DFT results

Crystal, Symmetry, lab value, Theory, Result
caesium hexachlorotantalate, "F-43m, no. 216", -, r2SCAN, density ρ 3.14 g/cm3; energy relative to competing phases 12 meV/atom; cohesive energy per atom 3.90 eV/atom
Co2P, Pnma, density = 7.5 g/cm³ (C23), r2SCAN, density ρ 7.76 g/cm3
Li3Sc3Ni2Sn3, I-4m2, -, r2SCAN, density ρ 5.57 g/cm3; cohesive energy per atom 3.80 eV/atom; electronic density of states at the Fermi level N(EF) 0.15 per eV per atom
Rb2PtCl2F4, I4/mmm, -, r2SCAN+rVV10, density ρ 4.83 g/cm3; energy relative to competing phases 31 meV/atom; cohesive energy per atom 3.66 eV/atom